At the PET-OMAD-S (machine-learned potential) level, AlBAs₂ (R3m, No. 160) shows a unit cell volume (hexagonal axes) of 218.1 Å³, a number of atoms in the cell of 12 and a volume per atom of 18.17 Å³.
At the GGA-PBE level, β-silver gallium oxide shows a volume of the unit cell of 227.4 Å³, a number of atoms in the cell of 16 and a volume per atom of 14.21 Å³.
At the r²SCAN level, RuIr2Be (P4/mmm) shows a volume of the unit cell of 49.28 Å³ and a number of formula units Z of 1.
At the EAM (force field) level, Ti₂TaPd (P4/mmm, No. 123) shows a unit cell volume (4 atoms) of 69.59 Å³.
According to PET-MAD-S 1.6 (machine-learned potential), LuWN₃ (Pm, No. 6) has a conventional cell volume of 73.04 Å³ and a number of formula units Z of 1.
According to r2SCAN+rVV10, BaCd₂I₆ (P2/c, No. 13) has a volume of the unit cell (18 atoms) of 758.0 Å³.
At the r2SCAN+rVV10 level, AuSnF3 (P-1) shows a unit cell volume of 1190 Å³ and a number of formula units Z of 16.
According to HSE06+D3, In₂Al₃BiSb₄ (R3m, No. 160) has a unit cell volume (hexagonal axes) of 920.7 Å³ and a number of atoms in the cell of 30.